Computed values

Within DFT-r2SCAN, TaLi2O3 [C2/m, monoclinic] is found to have an elastic constant (C44) of 49.4 GPa, an elastic constant (C55) of 47.3 GPa, an elastic constant (C66) of 108 GPa, an elastic constant (C15) of 36.4 GPa, an elastic constant (C25) of -10.7 GPa and an elastic constant (C35) of 6.2 GPa.
Pt3Al on amorphous Al2O3 was studied in r2SCAN with HSE06 band edges (remark: a learned potential made the glass; doubtful), where its hole barrier equals 3.373 eV.
Within SevenNet-l3i5 (machine-learned potential), NiPt7Ge4 [C2/m, monoclinic] is found to have a formation energy of -0.36 eV/atom.
aluminum antimonide (100) (F-43m) grown on zinc tin antimonide (100) (I-42d), lattice match 3 was studied in r2SCAN+rVV10 with dielectric-dependent hybrid r2SCAN band edges (remark: not checked against measurements), where its valence offset (film less substrate) equals -0.65 eV and its conduction offset (film less substrate) equals 0.70 eV.
NiV3Ti2 [R-3m, rhombohedral] was studied in r2SCAN+rVV10, where its formation energy equals -0.13 eV/atom.
In2ZnAg2S5 [Cm, monoclinic] was studied in r2SCAN with HSE06 band edges, where its p type limit above valence band equals 0.13 eV and its n type limit below conduction band equals 0.13 eV.
Th2NaRb3Te6 [C2/m, monoclinic] was studied in r2SCAN+rVV10, where its field gradient Vzz (Na) equals 0.53 ×10²¹ V/m², its field gradient's asymmetry (Na) equals 0.09, its quadrupole coupling size (Na) equals 1.34 MHz, its highest NQR line (Na) equals 0.669 MHz, its field gradient Vzz (Th) equals 8.11 ×10²¹ V/m² and its field gradient's asymmetry (Th) equals 0.92.
Within r2SCAN+rVV10, CdTlBr3 [Pnma, orthorhombic] is found to have a bulk modulus of 27 GPa.
Within DFT-r2SCAN, Be2CuCsF8 [R-3, rhombohedral] is found to have an energy above hull of 17 meV/atom, a cohesive energy of 4.44 eV/atom and a density of 3.55 g/cm³.
MoPt6Pd [P4/mmm] was studied in DFT-r2SCAN, where its volume equals 15.2 Å³/atom.
Na2Sn(OH)6 (sodium hexahydroxostannate(IV)) [R-3, rhombohedral] was studied in r2SCAN+rVV10, where its mean electron effective mass equals 0.45 m_e.
Within r2SCAN+rVV10, zinc-blende mercury(II) telluride is found to have a states at the Fermi level per eV per atom of its element (Hg 5d) of 0.001, a states at the Fermi level per eV per atom of its element (Te 5s) of 0.00 and a states at the Fermi level per eV per atom of its element (Te 5p) of 0.008.
K_i in β-potassium bismuth disulfide (growth conditions most conducive to defect formation) was studied in r2SCAN+rVV10 with HSE06 band edges, where its formation energy with Fermi level at valence band top (charge +1) equals 0.68 eV and its formation energy with Fermi level at valence band top (charge 0) equals 2.82 eV.
Within DFT-r2SCAN, KSbO3 (potassium metaantimonate) [Fd-3m, cubic] is found to have an electrons per atom (filled shells, O 2p) of 5.1 and a band centre from the valence band top (filled shells, O 2p) of -1.90 eV.
Zn4Ag2Ba [I4/mmm, tetragonal] was studied in DFT-r2SCAN, where its elastic constant (C11) equals 112 GPa, its elastic constant (C12) equals 44.0 GPa, its elastic constant (C13) equals 28.9 GPa, its elastic constant (C33) equals 138 GPa, its elastic constant (C44) equals 18.8 GPa and its elastic constant (C66) equals 28.8 GPa.
Pt7LaSb2P2 [I4/mmm, tetragonal] was studied in DFT-r2SCAN, where its states at the Fermi level per eV per atom of its element (La 5d) equals 0.20, its states at the Fermi level per eV per atom of its element (La 4f) equals 0.031, its states at the Fermi level per eV per atom of its element (Pt 5d) equals 0.21, its states at the Fermi level per eV per atom of its element (Sb 5s) equals 0.077, its states at the Fermi level per eV per atom of its element (Sb 5p) equals 0.44 and its states at the Fermi level per eV per atom of its element (P 3p) equals 0.32.